DFT results

Calculations on a sheet of TaS2 in R-3m (4 layers) with PBE+D3(BJ) yield a cleavage energy Ecl of 0.56 J m-2.